First-principles data

LiCaZnAlO₄ (space group I4̄); r2SCAN meta-GGA; unit cell volume (Z = 2): 179.8 Å³
BaCaAg2Te2F2 (space group P4mm); SevenNet-l3i5 (machine-learned potential); unit cell volume: 189.8 Å³; number of formula units Z: 1; volume per atom: 23.73 Å³
CsGeTaS₅ (space group P1̄); r²SCAN+rVV10; unit cell volume: 414.4 Å³; number of formula units Z: 2
ordered Mg₀.₇₅Cd₀.₂₅H₂ (space group Cmmm); GGA-PBEsol; unit cell volume (24 atoms): 249.9 Å³
K₂BeZnP₂ (space group P6̄m2); r²SCAN+rVV10; unit cell volume (Z = 1): 134.2 Å³
In2Al6As6BiSb (space group Cm); GGA-PBEsol; unit cell volume (32 atoms): 832.4 Å³
MoSn₃Se₈ (space group P3̄m1); rev-vdW-DF2; unit cell volume: 296.7 Å³; number of formula units Z: 1
Li₄Sn₂H (space group Cmmm); r2SCAN meta-GGA; unit cell volume: 231.6 Å³; number of atoms in the cell: 14; volume per atom: 16.54 Å³
NbRuCu₄ (space group F4̄3m); DFT-LDA; unit cell volume (Z = 4): 291.1 Å³; volume per atom: 12.13 Å³
InSbTeSe₂ (space group R3m); r2SCAN meta-GGA; unit cell volume (hexagonal axes): 435.0 Å³; number of atoms in the cell: 15
AcSbOSe₂ (space group P4/nmm); r²SCAN+rVV10; unit cell volume (Z = 2): 250.9 Å³
LaScAl2O6 (space group Imm2); GGA-PBEsol; unit cell volume (Z = 2): 204.7 Å³
BaSrHf₂O₆ (space group R3); r2SCAN meta-GGA; unit cell volume (hexagonal axes): 462.8 Å³; number of formula units Z: 3
Sc₂IrCrO₈ (space group Cmmm); PET-OMat-S (machine-learned potential); unit cell volume (24 atoms): 277.9 Å³
rhombohedral β-CuSCN; r²SCAN+rVV10; unit cell volume (hexagonal axes): 199.6 Å³; number of atoms in the cell: 12
IrReAs2Te2 (space group P21); r²SCAN+rVV10; unit cell volume (Z = 2): 243.0 Å³